When HfTa2B2C2 (R-3m) is calculated with r2SCAN meta-GGA, the magnetic moment is 0.00 μB per formula unit.

When FeNi5Pt (Imm2) is calculated with MS-PBEl (remark: another spin order may be lower), the magnetic moment is 6.74 μB per formula unit.

We ran r2SCAN0 on MgHfNb6O11 (P21/m) and found that its magnetic moment is 0.00 μB per formula unit.

We ran r2SCAN meta-GGA on Sr2Zn3As2O2 (I4/mmm) and found that its magnetic moment is 0.00 μB per formula unit.

When Fe5Ni (Cmmm) is calculated with GGA-PBE, the magnetic moment is 12.07 μB per formula unit.

When SmTe (Fm-3m) is calculated with GGA-PBE (remark: other calculations of this phase find no net moment), the magnetic moment is 5.94 μB per formula unit.

We ran r2SCAN+U+rVV10 on NaCrPO4 (I-4) (remark: the magnetic order is undecided) and found that its magnetic moment is 4.00 μB per formula unit.

When TaCoNiGa (P42/mmc) is calculated with HSE06 hybrid DFT (remark: doubtful; another spin order may be lower), the magnetic moment is 2.02 μB per formula unit.